Simulation summary

At the r²SCAN+rVV10 level, KPbPaS4 [Imma] shows a conventional cell volume of 866.6 Å³, a number of atoms in the cell of 28 and a volume per atom of 30.95 Å³.
According to vdW-DF2, In2BiPO8 [Immm, No. 71] has a conventional cell volume of 309.6 Å³ and a number of atoms in the cell of 24.
According to HSE06, Ag2CdSe4 [I41/a, No. 88] (remark: doubtful: the cell's symmetry or starting geometry may have kept it from a lower structure) has a conventional cell volume of 649.5 Å³ and a number of atoms in the cell of 28.
At the r2SCAN level, TiV3B4 [Cm, No. 8] shows a conventional cell volume of 149.6 Å³ and a number of atoms in the cell of 16.
At the r2SCAN level, Sr2YNbO6 [P21/c, No. 14] shows a conventional cell volume of 281.8 Å³ and a number of formula units Z of 2.
At the MACE-MPA-0 (machine-learned potential) level, Mg4Rh8Al3Si [Pm-3m, No. 221] shows a conventional cell volume of 225.7 Å³ and a number of atoms in the cell of 16.
At the LDA level, ZrCuPdAu [Pmmm] shows a conventional cell volume of 63.12 Å³ and a number of formula units Z of 1.
According to LDA, KLiF2 [R-3m, No. 166] has a conventional cell volume (hexagonal axes) of 217.9 Å³ and a number of formula units Z of 3.
According to LDA, fcc Cu has a conventional cell volume of 43.50 Å³ and a number of atoms in the cell of 4.
According to r2SCAN, CdZnTe2 [P-4m2] has a conventional cell volume of 127.1 Å³, a number of atoms in the cell of 4 and a volume per atom of 31.78 Å³.
At the LDA level, WC-type MoN [P-6m2] shows a conventional cell volume (Z = 1) of 19.59 Å³.
At the r2SCAN level, KZn2(BO3)Br2 [R32, No. 155] shows a conventional cell volume (hexagonal axes, 27 atoms) of 606.1 Å³.
According to SevenNet-0 (machine-learned potential), B4 MgO has a conventional cell volume of 48.97 Å³, a number of formula units Z of 2 and a volume per atom of 12.24 Å³.
At the PBE level, K2NaCrF6 [Fm-3m] shows a conventional cell volume of 593.1 Å³, a number of formula units Z of 4 and a volume per atom of 14.83 Å³.
At the r²SCAN+rVV10 level, K2CuVSe4 [Fddd, No. 70] shows a conventional cell volume of 1709 Å³ and a number of atoms in the cell of 64.
According to r2SCAN, β-SrCN2 [R-3m, No. 166] has a conventional cell volume (hexagonal axes) of 207.0 Å³ and a number of formula units Z of 3.
At the PBEsol level, La2STeH2 [P-3m1, No. 164] shows a conventional cell volume (6 atoms) of 117.0 Å³.
According to PBEsol, SrCaTi2O6 [Imm2] has a conventional cell volume (20 atoms) of 229.5 Å³.
According to r2SCAN, NiB8 [P-1, No. 2] has a conventional cell volume (72 atoms) of 537.1 Å³.
According to r2SCAN, BaSr2CaTe4 [P2/m, No. 10] has a conventional cell volume (8 atoms) of 304.5 Å³.
According to PBEsol, CoPd4Ni2Cu [P4mm, No. 99] has a conventional cell volume of 101.9 Å³ and a number of formula units Z of 1.
At the PET-OMat-S (machine-learned potential) level, MgRuSb2 [R3m, No. 160] (remark: doubtful: it relaxed to a cell whose proportions differ from the given one's by over 8%) shows a conventional cell volume (hexagonal axes) of 294.5 Å³, a number of formula units Z of 3 and a volume per atom of 24.54 Å³.
According to HSE06, Au3Bi [I4/mmm, No. 139] has a conventional cell volume of 163.1 Å³ and a number of atoms in the cell of 8.
At the r2SCAN level, ZrSc2Sn [P4/mmm, No. 123] shows a conventional cell volume (4 atoms) of 90.00 Å³ and a volume per atom of 22.50 Å³.
According to PBEsol, Ta7Nb5Cr4 [P-43m, No. 215] has a conventional cell volume of 254.7 Å³, a number of formula units Z of 1 and a volume per atom of 15.92 Å³.
At the vdW-DF3-opt1 level, AlGaP2Te4Se4 [P1, No. 1] (remark: doubtful: it relaxed to a cell whose proportions differ from the given one's by over 8%) shows a conventional cell volume of 339.3 Å³, a number of atoms in the cell of 12 and a volume per atom of 28.28 Å³.
At the r2SCAN level, AuRhS2 [R-3m, No. 166] shows a conventional cell volume (hexagonal axes, 12 atoms) of 227.6 Å³.
According to r²SCAN+U+rVV10, WMoBr4Cl2 [C2/m, No. 12] has a conventional cell volume of 454.4 Å³ and a number of atoms in the cell of 16.
At the PBEsol level, α-Ta2C [P-3m1] shows a conventional cell volume (Z = 1) of 40.83 Å³ and a volume per atom of 13.61 Å³.
According to PET-OMat-S (machine-learned potential), Zr3Ta3Sb4 [Amm2, No. 38] has a conventional cell volume of 429.7 Å³, a number of atoms in the cell of 20 and a volume per atom of 21.48 Å³.
According to r²SCANh, Mg2Ti3O8 [C2/m, No. 12] has a conventional cell volume of 283.7 Å³ and a number of formula units Z of 2.
At the r2SCAN level, KLi2BN2 [I4/mmm] shows a conventional cell volume (12 atoms) of 139.5 Å³.